r2SCAN predicts that Mg2AgAu2 (C2/m) has a mean Bader atomic volume of magnesium of 5.9 Å3, a mean Bader atomic volume of silver of 21.7 Å3 and a mean Bader atomic volume of gold of 27.0 Å3.
r2SCAN gives Ga2Pt4MnMg (No. 12) a mean Bader atomic volume of magnesium of 4.9 Å3, a mean Bader atomic volume of manganese of 9.8 Å3, a mean Bader atomic volume of platinum of 20.4 Å3 and a mean Bader atomic volume of gallium of 11.4 Å3.
r2SCAN predicts that Pd13Mg2 (No. 2) has a mean Bader atomic volume of magnesium of 5.4 Å3 and a mean Bader atomic volume of palladium of 16.6 Å3.
r2SCAN gives Al3Ni3Zr2Sc (No. 38) a mean Bader atomic volume of scandium of 10.9 Å3, a mean Bader atomic volume of zirconium of 14.4 Å3, a mean Bader atomic volume of nickel of 22.6 Å3 and a mean Bader atomic volume of aluminum of 11.6 Å3.
r2SCAN gives Sc6As2Te3Se (No. 12) a mean Bader atomic volume of scandium of 11.9 Å3, a mean Bader atomic volume of arsenic of 31.2 Å3, a mean Bader atomic volume of tellurium of 37.1 Å3 and a mean Bader atomic volume of selenium of 30.2 Å3.
r2SCAN gives SrSnSe2F (P4/nmm) a mean Bader atomic volume of strontium of 17.1 Å3, a mean Bader atomic volume of tin of 22.2 Å3, a mean Bader atomic volume of selenium of 34.0 Å3 and a mean Bader atomic volume of fluorine of 13.7 Å3.
r2SCAN predicts that Pt8Rh2Zr (No. 12) has a mean Bader atomic volume of zirconium of 11.0 Å3, a mean Bader atomic volume of rhodium of 13.9 Å3 and a mean Bader atomic volume of platinum of 16.4 Å3.
r2SCAN predicts that Pt9HfSc2 (No. 123) has a mean Bader atomic volume of scandium of 9.1 Å3, a mean Bader atomic volume of hafnium of 11.2 Å3 and a mean Bader atomic volume of platinum of 17.8 Å3.
r2SCAN predicts that Nb3Ni6Al2 (Im-3m) has a mean Bader atomic volume of niobium of 16.0 Å3, a mean Bader atomic volume of nickel of 13.6 Å3 and a mean Bader atomic volume of aluminum of 6.7 Å3.
r2SCAN+rVV10 gives U3HgRb2Se8 (No. 1) a mean Bader atomic volume of rubidium of 29.3 Å3, a mean Bader atomic volume of mercury of 40.9 Å3, a mean Bader atomic volume of uranium of 20.3 Å3 and a mean Bader atomic volume of selenium of 38.0 Å3.
r2SCAN gives Sn2Sr3O7 (No. 139) a mean Bader atomic volume of strontium of 17.0 Å3, a mean Bader atomic volume of tin of 9.2 Å3 and a mean Bader atomic volume of oxygen of 14.5 Å3.
r2SCAN predicts that ScHfAu (P4mm) has a mean Bader atomic volume of scandium of 12.0 Å3, a mean Bader atomic volume of hafnium of 22.1 Å3 and a mean Bader atomic volume of gold of 27.3 Å3.